{"formula": "KMgBO3", "sg": "P2_13, no. 198", "xc": "G0W0 from r2SCAN, with spin-orbit coupling where it matters, at 300 K", "density-of-states mass of the holes by G0W0 [mₑ]": 18.14}